According to HSE06 with spin–orbit coupling, IrBiP (P21/c) has a relaxation-time-normalized electrical conductivity of the undoped crystal along its most conductive axis at 300 K of 0.0010 ×10¹⁸ per Ω m s, a relaxation-time-normalized electrical conductivity of the undoped crystal along its most conductive axis at 600 K of 0.18 ×10¹⁸ per Ω m s, a relaxation-time-normalized electrical conductivity of the undoped crystal along its most conductive axis at 900 K of 1.2 ×10¹⁸ per Ω m s, an electrical conductivity divided by relaxation time (undoped, second-best conducting axis, 300 K) of 0.00067 ×10¹⁸ per Ω m s, an electrical conductivity divided by relaxation time (undoped, second-best conducting axis, 600 K) of 0.14 ×10¹⁸ per Ω m s and an electrical conductivity divided by relaxation time (undoped, second-best conducting axis, 900 K) of 1.0 ×10¹⁸ per Ω m s.
At the r2SCAN with spin–orbit coupling level, AgBiCa (P6_3/mmc, no. 194) (remark: The undoped crystal's own electrons and holes change the coefficient by 10 μV/K or more up to 10²⁰ per cm³ at 300 K, up to 10²⁰ at 600 K and up to 10²⁰ at 900 K, and the second set's often at heavier doping and lower temperature too. Those values, of which some even have their sign reversed, hang on the overlap, and on giving electrons and holes the same relaxation time. r2SCAN can close a real gap. HSE06 gives these bands no gap) shows an a-axis electrical conductivity per relaxation time σ/τ of the undoped material at 300 K of 44 ×10¹⁸ per Ω m s, an a-axis electrical conductivity per relaxation time σ/τ of the undoped material at 600 K of 47 ×10¹⁸ per Ω m s, an a-axis electrical conductivity per relaxation time σ/τ of the undoped material at 900 K of 51 ×10¹⁸ per Ω m s, an intrinsic c-axis conductivity normalised by the relaxation time τ at 300 K of 12 ×10¹⁸ per Ω m s, an intrinsic c-axis conductivity normalised by the relaxation time τ at 600 K of 13 ×10¹⁸ per Ω m s and an intrinsic c-axis conductivity normalised by the relaxation time τ at 900 K of 14 ×10¹⁸ per Ω m s.
According to r2SCAN with spin–orbit coupling, TlC3H2S (P-1) has an undoped electrical conductivity over relaxation time at 900 K of 0.00029 ×10¹⁸ per Ω m s.
At the r2SCAN with spin–orbit coupling level, SrCaZnSbAs (Cmc21) (remark: The undoped crystal's own electrons and holes change the coefficient by 10 μV/K or more up to 10¹⁸ per cm³ at 900 K, and the second set's often at heavier doping and lower temperature too. Those values hang on the gap, and on giving electrons and holes the same relaxation time. r2SCAN usually makes a gap too narrow. HSE06 gives these bands a gap of 0.83 eV) shows an intrinsic c-axis conductivity normalised by the relaxation time τ at 300 K of 3.4e-06 ×10¹⁸ per Ω m s, an intrinsic c-axis conductivity normalised by the relaxation time τ at 600 K of 0.0044 ×10¹⁸ per Ω m s and an intrinsic c-axis conductivity normalised by the relaxation time τ at 900 K of 0.064 ×10¹⁸ per Ω m s.
At the r2SCAN with spin–orbit coupling level, AgIn2SbTe2 (Cmc21) (remark: The undoped crystal's own electrons and holes change the coefficient by 10 μV/K or more up to 10¹⁸ per cm³ at 300 K, up to 10¹⁹ at 600 K and up to 10²⁰ at 900 K, and the second set's often at heavier doping and lower temperature too. Those values, of which some even have their sign reversed, hang on the gap, and on giving electrons and holes the same relaxation time. r2SCAN usually makes a gap too narrow. HSE06 gives these bands a gap of 0.35 eV) shows an undoped electrical conductivity over relaxation time at 300 K of 0.047 ×10¹⁸ per Ω m s, an undoped electrical conductivity over relaxation time at 600 K of 0.60 ×10¹⁸ per Ω m s and an undoped electrical conductivity over relaxation time at 900 K of 1.6 ×10¹⁸ per Ω m s.
At the r2SCAN with spin–orbit coupling level, alpha-FHoS shows an a-axis electrical conductivity per relaxation time σ/τ of the undoped material at 900 K of 0.00027 ×10¹⁸ per Ω m s and an intrinsic c-axis conductivity normalised by the relaxation time τ at 900 K of 7e-05 ×10¹⁸ per Ω m s.
At the r2SCAN with spin–orbit coupling level, N3ScY2 (P-3m1, no. 164) (remark: The undoped crystal's own electrons and holes change the coefficient by 10 μV/K or more up to 10¹⁹ per cm³ at 600 K and up to 10¹⁹ at 900 K, and the second set's often at heavier doping and lower temperature too. Those values, of which some even have their sign reversed, hang on the gap, and on giving electrons and holes the same relaxation time. r2SCAN usually makes a gap too narrow. HSE06 gives these bands a gap of 0.98 eV) shows an undoped electrical conductivity over relaxation time at 300 K of 0.00040 ×10¹⁸ per Ω m s, an undoped electrical conductivity over relaxation time at 600 K of 0.10 ×10¹⁸ per Ω m s and an undoped electrical conductivity over relaxation time at 900 K of 0.84 ×10¹⁸ per Ω m s.
According to HSE06 with spin–orbit coupling, GeSb2Te4 (R3m) has an undoped electrical conductivity over relaxation time at 300 K of 2.9 ×10¹⁸ per Ω m s, an undoped electrical conductivity over relaxation time at 600 K of 4.5 ×10¹⁸ per Ω m s and an undoped electrical conductivity over relaxation time at 900 K of 6.4 ×10¹⁸ per Ω m s.
According to HSE06 with spin–orbit coupling, Li2BaMg2Ge2 (R-3m) has an undoped electrical conductivity over relaxation time at 300 K of 4.5 ×10¹⁸ per Ω m s, an undoped electrical conductivity over relaxation time at 600 K of 8.4 ×10¹⁸ per Ω m s and an undoped electrical conductivity over relaxation time at 900 K of 13 ×10¹⁸ per Ω m s.
At the r2SCAN with spin–orbit coupling level, ZrTi2Ni9 (R-3m) (remark: The undoped crystal's own electrons and holes change the coefficient by 10 μV/K or more up to 10²¹ per cm³ at 300 K, up to 10²¹ at 600 K and up to 10²¹ at 900 K, and the second set's often at heavier doping and lower temperature too. Those values, of which some even have their sign reversed, hang on the overlap, and on giving electrons and holes the same relaxation time. HSE06 gives these bands no gap) shows an undoped electrical conductivity over relaxation time at 300 K of 80 ×10¹⁸ per Ω m s, an undoped electrical conductivity over relaxation time at 600 K of 82 ×10¹⁸ per Ω m s and an undoped electrical conductivity over relaxation time at 900 K of 87 ×10¹⁸ per Ω m s.
At the r2SCAN with spin–orbit coupling level, O6PdV2 (C2/c, no. 15) (remark: The undoped crystal's own electrons and holes change the coefficient by 10 μV/K or more up to 10¹⁸ per cm³ at 600 K and up to 10¹⁹ at 900 K, and the second set's often at heavier doping and lower temperature too. Those values hang on the gap, and on giving electrons and holes the same relaxation time. r2SCAN usually makes a gap too narrow. HSE06 gives these bands a gap of 1.99 eV) shows a relaxation-time-normalized electrical conductivity of the undoped crystal along its most conductive axis at 600 K of 0.0058 ×10¹⁸ per Ω m s, a relaxation-time-normalized electrical conductivity of the undoped crystal along its most conductive axis at 900 K of 0.13 ×10¹⁸ per Ω m s, an electrical conductivity divided by relaxation time (undoped, second-best conducting axis, 600 K) of 0.0020 ×10¹⁸ per Ω m s, an electrical conductivity divided by relaxation time (undoped, second-best conducting axis, 900 K) of 0.034 ×10¹⁸ per Ω m s, an undoped σ/τ along the least conducting axis at 600 K of 0.0015 ×10¹⁸ per Ω m s and an undoped σ/τ along the least conducting axis at 900 K of 0.026 ×10¹⁸ per Ω m s.
At the r2SCAN with spin–orbit coupling level, LuBi2O4Cl (P4/mmm) shows an undoped electrical conductivity over relaxation time at 900 K of 0.00028 ×10¹⁸ per Ω m s.
According to r2SCAN with spin–orbit coupling, LaTe2 (P4/nmm) (remark: The undoped crystal's own electrons and holes change the coefficient by 10 μV/K or more up to 10²⁰ per cm³ at 300 K, up to 10²¹ at 600 K and up to 10²¹ at 900 K, and the second set's often at heavier doping and lower temperature too. Those values hang on the overlap, and on giving electrons and holes the same relaxation time. r2SCAN can close a real gap) has an a-axis electrical conductivity per relaxation time σ/τ of the undoped material at 300 K of 620 ×10¹⁸ per Ω m s, an a-axis electrical conductivity per relaxation time σ/τ of the undoped material at 600 K of 610 ×10¹⁸ per Ω m s and an a-axis electrical conductivity per relaxation time σ/τ of the undoped material at 900 K of 610 ×10¹⁸ per Ω m s.
At the r2SCAN with spin–orbit coupling level, Ba2ZnTeO6 (Fm-3m) shows an undoped electrical conductivity over relaxation time at 900 K of 0.0010 ×10¹⁸ per Ω m s.
At the r2SCAN with spin–orbit coupling level, O6Sn5 (P2_1/c, no. 14) shows an undoped electrical conductivity over relaxation time at 900 K of 0.00019 ×10¹⁸ per Ω m s.
According to r2SCAN with spin–orbit coupling, BiSb7Te12 (C2/m) (remark: The undoped crystal's own electrons and holes change the coefficient by 10 μV/K or more up to 10¹⁸ per cm³ at 300 K, up to 10¹⁹ at 600 K and up to 10²⁰ at 900 K, and the second set's often at heavier doping and lower temperature too. Those values hang on the gap, and on giving electrons and holes the same relaxation time. r2SCAN usually makes a gap too narrow. In the DFT code and without spin-orbit coupling, HSE06 gives these bands a gap of 0.48 eV) has a relaxation-time-normalized electrical conductivity of the undoped crystal along its most conductive axis at 300 K of 0.31 ×10¹⁸ per Ω m s, a relaxation-time-normalized electrical conductivity of the undoped crystal along its most conductive axis at 600 K of 3.1 ×10¹⁸ per Ω m s, a relaxation-time-normalized electrical conductivity of the undoped crystal along its most conductive axis at 900 K of 7.7 ×10¹⁸ per Ω m s, an electrical conductivity divided by relaxation time (undoped, second-best conducting axis, 300 K) of 0.30 ×10¹⁸ per Ω m s, an electrical conductivity divided by relaxation time (undoped, second-best conducting axis, 600 K) of 3.0 ×10¹⁸ per Ω m s and an electrical conductivity divided by relaxation time (undoped, second-best conducting axis, 900 K) of 7.6 ×10¹⁸ per Ω m s.
At the r2SCAN with spin–orbit coupling level, Al2AsP (I-42d) shows an undoped electrical conductivity over relaxation time at 900 K of 0.00017 ×10¹⁸ per Ω m s.
According to HSE06 with spin–orbit coupling, GeNbRh (Pnma, no. 62) has an intrinsic c-axis conductivity normalised by the relaxation time τ at 300 K of 42 ×10¹⁸ per Ω m s, an intrinsic c-axis conductivity normalised by the relaxation time τ at 600 K of 44 ×10¹⁸ per Ω m s and an intrinsic c-axis conductivity normalised by the relaxation time τ at 900 K of 46 ×10¹⁸ per Ω m s.
According to HSE06 with spin–orbit coupling, Bi2GeSe4 (R-3m) has an a-axis electrical conductivity per relaxation time σ/τ of the undoped material at 300 K of 0.0015 ×10¹⁸ per Ω m s, an a-axis electrical conductivity per relaxation time σ/τ of the undoped material at 600 K of 0.12 ×10¹⁸ per Ω m s, an a-axis electrical conductivity per relaxation time σ/τ of the undoped material at 900 K of 0.77 ×10¹⁸ per Ω m s, an intrinsic c-axis conductivity normalised by the relaxation time τ at 300 K of 0.00039 ×10¹⁸ per Ω m s, an intrinsic c-axis conductivity normalised by the relaxation time τ at 600 K of 0.035 ×10¹⁸ per Ω m s and an intrinsic c-axis conductivity normalised by the relaxation time τ at 900 K of 0.25 ×10¹⁸ per Ω m s.
According to HSE06 with spin–orbit coupling, Cu2HgS3SeSn (Cm, no. 8) has a relaxation-time-normalized electrical conductivity of the undoped crystal along its most conductive axis at 600 K of 0.012 ×10¹⁸ per Ω m s, a relaxation-time-normalized electrical conductivity of the undoped crystal along its most conductive axis at 900 K of 0.16 ×10¹⁸ per Ω m s, an electrical conductivity divided by relaxation time (undoped, second-best conducting axis, 600 K) of 0.011 ×10¹⁸ per Ω m s, an electrical conductivity divided by relaxation time (undoped, second-best conducting axis, 900 K) of 0.15 ×10¹⁸ per Ω m s, an undoped σ/τ along the least conducting axis at 600 K of 0.010 ×10¹⁸ per Ω m s and an undoped σ/τ along the least conducting axis at 900 K of 0.14 ×10¹⁸ per Ω m s.
At the r2SCAN with spin–orbit coupling level, MgP2 (Cmce) (remark: The undoped crystal's own electrons and holes change the coefficient by 10 μV/K or more up to 10¹⁸ per cm³ at 900 K, and the second set's often at heavier doping and lower temperature too. Those values hang on the gap, and on giving electrons and holes the same relaxation time. r2SCAN usually makes a gap too narrow. HSE06 gives these bands a gap of 1.30 eV) shows an a-axis electrical conductivity per relaxation time σ/τ of the undoped material at 600 K of 0.00022 ×10¹⁸ per Ω m s, an a-axis electrical conductivity per relaxation time σ/τ of the undoped material at 900 K of 0.010 ×10¹⁸ per Ω m s, a σb/τ (undoped, 600 K) of 0.00032 ×10¹⁸ per Ω m s, a σb/τ (undoped, 900 K) of 0.015 ×10¹⁸ per Ω m s, an intrinsic c-axis conductivity normalised by the relaxation time τ at 600 K of 0.00019 ×10¹⁸ per Ω m s and an intrinsic c-axis conductivity normalised by the relaxation time τ at 900 K of 0.0077 ×10¹⁸ per Ω m s.
According to HSE06 with spin–orbit coupling, Cd3MgTe4 (P-43m, no. 215) has an undoped electrical conductivity over relaxation time at 900 K of 0.00011 ×10¹⁸ per Ω m s.
According to r2SCAN with spin–orbit coupling, Cu2HgGeSe3S (Cm) (remark: The undoped crystal's own electrons and holes change the coefficient by 10 μV/K or more up to 10¹⁹ per cm³ at 300 K, up to 10²⁰ at 600 K and up to 10²⁰ at 900 K, and the second set's often at heavier doping and lower temperature too. Those values, of which some even have their sign reversed, hang on the gap, and on giving electrons and holes the same relaxation time. r2SCAN usually makes a gap too narrow. HSE06 gives these bands a gap of 0.58 eV) has an undoped σ/τ along the least conducting axis at 300 K of 0.34 ×10¹⁸ per Ω m s, an undoped σ/τ along the least conducting axis at 600 K of 1.3 ×10¹⁸ per Ω m s and an undoped σ/τ along the least conducting axis at 900 K of 3.0 ×10¹⁸ per Ω m s.
According to r2SCAN with spin–orbit coupling, CuInZrSe2S (Cmcm) (remark: The undoped crystal's own electrons and holes change the coefficient by 10 μV/K or more up to 10¹⁸ per cm³ at 600 K and up to 10¹⁹ at 900 K, and the second set's often at heavier doping and lower temperature too. Those values hang on the gap, and on giving electrons and holes the same relaxation time. r2SCAN usually makes a gap too narrow. HSE06 gives these bands a gap of 0.79 eV) has an intrinsic c-axis conductivity normalised by the relaxation time τ at 300 K of 0.00032 ×10¹⁸ per Ω m s, an intrinsic c-axis conductivity normalised by the relaxation time τ at 600 K of 0.063 ×10¹⁸ per Ω m s and an intrinsic c-axis conductivity normalised by the relaxation time τ at 900 K of 0.47 ×10¹⁸ per Ω m s.
According to HSE06 with spin–orbit coupling, AgAuO2 (P2_1/c, no. 14) has an undoped electrical conductivity over relaxation time at 900 K of 0.00011 ×10¹⁸ per Ω m s.
At the r2SCAN with spin–orbit coupling level, rutile O2Pt (remark: The undoped crystal's own electrons and holes change the coefficient by 10 μV/K or more up to 10²¹ per cm³ at 300 K, up to 10²¹ at 600 K and up to 10²¹ at 900 K, and the second set's often at heavier doping and lower temperature too. Those values, of which some even have their sign reversed, hang on the overlap, and on giving electrons and holes the same relaxation time. r2SCAN can close a real gap. HSE06 gives these bands a gap of 0.74 eV) shows an a-axis electrical conductivity per relaxation time σ/τ of the undoped material at 300 K of 49 ×10¹⁸ per Ω m s, an a-axis electrical conductivity per relaxation time σ/τ of the undoped material at 600 K of 54 ×10¹⁸ per Ω m s, an a-axis electrical conductivity per relaxation time σ/τ of the undoped material at 900 K of 65 ×10¹⁸ per Ω m s, an intrinsic c-axis conductivity normalised by the relaxation time τ at 300 K of 42 ×10¹⁸ per Ω m s, an intrinsic c-axis conductivity normalised by the relaxation time τ at 600 K of 50 ×10¹⁸ per Ω m s and an intrinsic c-axis conductivity normalised by the relaxation time τ at 900 K of 66 ×10¹⁸ per Ω m s.
According to HSE06 with spin–orbit coupling, ClRhTe (C2/m, no. 12) has an undoped electrical conductivity over relaxation time at 900 K of 0.00086 ×10¹⁸ per Ω m s.
At the r2SCAN with spin–orbit coupling level, AgSn2TeS3 (R-3m) (remark: The undoped crystal's own electrons and holes change the coefficient by 10 μV/K or more up to 10¹⁹ per cm³ at 300 K, up to 10²⁰ at 600 K and up to 10²¹ at 900 K, and the second set's often at heavier doping and lower temperature too. Those values, of which some even have their sign reversed, hang on the gap, and on giving electrons and holes the same relaxation time. r2SCAN usually makes a gap too narrow. HSE06 gives these bands a gap of 0.49 eV) shows an a-axis electrical conductivity per relaxation time σ/τ of the undoped material at 300 K of 0.14 ×10¹⁸ per Ω m s, an a-axis electrical conductivity per relaxation time σ/τ of the undoped material at 600 K of 1.9 ×10¹⁸ per Ω m s, an a-axis electrical conductivity per relaxation time σ/τ of the undoped material at 900 K of 5.8 ×10¹⁸ per Ω m s, an intrinsic c-axis conductivity normalised by the relaxation time τ at 300 K of 0.41 ×10¹⁸ per Ω m s, an intrinsic c-axis conductivity normalised by the relaxation time τ at 600 K of 4.1 ×10¹⁸ per Ω m s and an intrinsic c-axis conductivity normalised by the relaxation time τ at 900 K of 9.8 ×10¹⁸ per Ω m s.
According to r2SCAN with spin–orbit coupling, CuKSe3Zr (Cmcm, no. 63) (remark: The undoped crystal's own electrons and holes change the coefficient by 10 μV/K or more up to 10¹⁹ per cm³ at 600 K and up to 10¹⁹ at 900 K, and the second set's often at heavier doping and lower temperature too. Those values hang on the gap, and on giving electrons and holes the same relaxation time. r2SCAN usually makes a gap too narrow. HSE06 gives these bands a gap of 0.96 eV) has an undoped electrical conductivity over relaxation time at 300 K of 0.00034 ×10¹⁸ per Ω m s, an undoped electrical conductivity over relaxation time at 600 K of 0.10 ×10¹⁸ per Ω m s and an undoped electrical conductivity over relaxation time at 900 K of 0.80 ×10¹⁸ per Ω m s.
According to r2SCAN with spin–orbit coupling, HgP2 (P63/mmc) (remark: The undoped crystal's own electrons and holes change the coefficient by 10 μV/K or more up to 10¹⁹ per cm³ at 600 K and up to 10²⁰ at 900 K, and the second set's often at heavier doping and lower temperature too. Those values, of which some even have their sign reversed, hang on the gap, and on giving electrons and holes the same relaxation time. r2SCAN usually makes a gap too narrow. HSE06 gives these bands a gap of 0.27 eV) has an a-axis electrical conductivity per relaxation time σ/τ of the undoped material at 300 K of 0.0027 ×10¹⁸ per Ω m s, an a-axis electrical conductivity per relaxation time σ/τ of the undoped material at 600 K of 0.29 ×10¹⁸ per Ω m s, an a-axis electrical conductivity per relaxation time σ/τ of the undoped material at 900 K of 2.1 ×10¹⁸ per Ω m s, an intrinsic c-axis conductivity normalised by the relaxation time τ at 300 K of 0.0031 ×10¹⁸ per Ω m s, an intrinsic c-axis conductivity normalised by the relaxation time τ at 600 K of 0.29 ×10¹⁸ per Ω m s and an intrinsic c-axis conductivity normalised by the relaxation time τ at 900 K of 1.9 ×10¹⁸ per Ω m s.
At the r2SCAN with spin–orbit coupling level, Al2MoO6 (P4_2/mnm, no. 136) (remark: The undoped crystal's own electrons and holes change the coefficient by 10 μV/K or more up to 10¹⁸ per cm³ at 900 K, and the second set's often at heavier doping and lower temperature too. Those values hang on the gap, and on giving electrons and holes the same relaxation time. r2SCAN usually makes a gap too narrow. HSE06 gives these bands a gap of 2.21 eV) shows an a-axis electrical conductivity per relaxation time σ/τ of the undoped material at 600 K of 3.1e-05 ×10¹⁸ per Ω m s, an a-axis electrical conductivity per relaxation time σ/τ of the undoped material at 900 K of 0.0029 ×10¹⁸ per Ω m s, an intrinsic c-axis conductivity normalised by the relaxation time τ at 600 K of 5.5e-05 ×10¹⁸ per Ω m s and an intrinsic c-axis conductivity normalised by the relaxation time τ at 900 K of 0.0050 ×10¹⁸ per Ω m s.
At the HSE06 with spin–orbit coupling level, AlCdSSb (R3m, no. 160) shows an a-axis electrical conductivity per relaxation time σ/τ of the undoped material at 600 K of 0.00086 ×10¹⁸ per Ω m s, an a-axis electrical conductivity per relaxation time σ/τ of the undoped material at 900 K of 0.023 ×10¹⁸ per Ω m s, an intrinsic c-axis conductivity normalised by the relaxation time τ at 600 K of 0.00067 ×10¹⁸ per Ω m s and an intrinsic c-axis conductivity normalised by the relaxation time τ at 900 K of 0.019 ×10¹⁸ per Ω m s.